{"compound": "Ag2CdZn3In2S8(011) slab", "space_group": "P1, triclinic", "method": "r²SCAN", "surface energy σ [J/m^2]": 0.35}
{"compound": "C7H5F2NO", "space_group": "P2_1, monoclinic", "method": "r2SCAN+rVV10", "calculated minimum direct energy gap [eV]": 4.15}
{"compound": "ZnGaON", "space_group": "Pmc2_1, orthorhombic", "method": "r²SCAN", "frequency of the strongest IR mode [cm-1]": 414, "intensity of the strongest infrared line [km/mol]": 698, "summed IR intensity ΣI_IR [km/mol]": 2716, "ωLO,max [cm-1]": 751}
{"compound": "chalcopyrite MgSiN2", "space_group": "I-42d", "method": "r²SCAN", "energy separation ΔE to the next valence band [eV]": 0.19}
{"compound": "Sr3Mo2N6", "space_group": "Imm2, orthorhombic", "system": "at a temperature of 600 K", "method": "r²SCAN", "median group velocity vg of the heat carriers in the most thermally resistive direction [km s⁻¹]": 2.4, "median lifetime of heat-carrying phonons along the direction of lowest thermal conductivity [ps]": 6.2}
{"compound": "FeGa4", "space_group": "Im-3m, cubic", "method": "r²SCAN", "atomic volume [Å³ per atom]": 17.0}
{"compound": "NaBC4O8", "space_group": "Cmcm", "system": "at 300 K", "method": "r²SCAN", "grain-interior phonon thermal conductivity parallel to b at 100 nm grain size [W m-1 K-1]": 1.9}
{"compound": "InVF4(31-1) slab", "space_group": "C2/c, monoclinic", "system": "top layer F, then F and F, from the bulk band edges", "method": "r2SCAN+U", "surface IP [eV]": 5.14}
{"compound": "CaAuInGa(110) slab", "space_group": "Cmc2_1, orthorhombic", "system": "thickness t = 12.5 Å", "method": "GGA-PBEsol", "electronic DOS in a window of about ±0.2 eV centered on the Fermi energy [states/eV per atom]": 0.404}
{"compound": "cubic Gd2O3(110) covered by rhombohedral RbSmO2(10-14)", "method": "r2SCAN+rVV10 with HSE06 band edges", "remark": "4f levels left out", "valence band discontinuity ΔEv (positive if higher in RbSmO2) [eV]": 0.496, "conduction band discontinuity ΔEc (positive if higher in RbSmO2) [eV]": -0.0114}
{"compound": "TaFe2", "space_group": "Fd-3m, cubic", "method": "r²SCAN", "compression modulus [GPa]": 200}
{"compound": "CrP2Se6", "space_group": "R3", "system": "-3% biaxial strain in the (0001) plane", "method": "PBEsol+DMFT", "highest long-lived on-site d-electron moment in the paramagnetic (PM) phase [Bohr magnetons]": 3.052, "maximum equal-time d-shell moment [Bohr magnetons]": 3.321}